KNaRh4As4 (P4/mmm, no. 123) by r²SCAN → unit cell volume 203.5 Å³, number of formula units Z 1, volume per atom 20.35 Å³
Rb2SrSnPbSe4 (Cm) by PET-MAD-S 1.6 (machine-learned potential) → unit-cell volume 616.8 Å³, number of formula units Z 2
Ba3ThSe7 (Imm2, no. 44) by HSE → unit cell volume (22 atoms) 702.9 Å³
P (I-43d, no. 220) by r2SCAN+rVV10 → conventional cell volume (16 atoms) 268.5 Å³
NiIn3 (P4_2/mnm, no. 136) by SevenNet-0 (machine-learned potential) → unit cell volume 347.7 Å³, number of atoms in the cell 16
SiC (P6_3/mmc, no. 194) by r²SCAN → unit cell volume (4 atoms) 33.20 Å³
PtFe (P4/mmm, no. 123) by PET-OMat-S (machine-learned potential) → unit cell volume 82.80 Å³, number of atoms in the cell 6, volume per atom 13.80 Å³
RhGa3 (P4_2/mnm, no. 136) by r2SCAN+D4 → volume of the conventional unit cell (16 atoms) 272.5 Å³
TaNbP2 (C2, no. 5) by PET-OMat-S (machine-learned potential) → unit cell volume 385.1 Å³, number of formula units Z 6
Li5AlS4 (P21/m) by r²SCAN → conventional cell volume (Z = 2) 333.0 Å³
La4RhAu2In (R-3m, no. 166) by GGA-PBEsol → volume of the conventional unit cell (hexagonal axes) 615.4 Å³, number of formula units Z 3
MgFeO3 (R-3) by GGA-PBE → cell volume V (hexagonal axes, Z = 6) 292.0 Å³
SrFeO4 (I4_1/a, no. 88) by r²SCAN → unit cell volume 329.8 Å³, number of formula units Z 4
CdHgZn2S4 (P-42m) by PET-OMAD-S (machine-learned potential) → volume of the unit cell 175.4 Å³, number of formula units Z 1
Hf2ZrNbO8 (C222, no. 21) by GGA-PBE → conventional cell volume (24 atoms) 337.5 Å³
Y4CuTe3 (Cmmm) by r²SCAN → volume of the conventional unit cell 450.4 Å³, number of atoms in the cell 16
MgCdSe2 (P3m1) by GGA-PBEsol → cell volume 108.8 Å³, number of formula units Z 1, volume per atom 27.20 Å³
Li3Ni7P4 (C2/m, no. 12) by r²SCAN → volume of the conventional unit cell (Z = 2) 329.3 Å³
SnSSe (P6_3mc, no. 186) by PBE+D3(BJ) → unit-cell volume (6 atoms) 137.3 Å³
MgPtP (P-6m2) by SCAN → unit cell volume (3 atoms) 50.22 Å³
ScNi2In (P6_3/mmc, no. 194) by r²SCAN → volume of the unit cell 124.5 Å³, number of atoms in the cell 8
RbRuSe2 (C2/c, no. 15) by r²SCAN → volume of the unit cell (Z = 4) 472.8 Å³
SrCoSi (P4/nmm, no. 129) by GGA-PBEsol → conventional cell volume 131.3 Å³, number of formula units Z 2, volume per atom 21.89 Å³
In4C3N (Pm-3m, no. 221) by GGA-PBEsol → volume of the conventional unit cell 106.4 Å³, number of formula units Z 1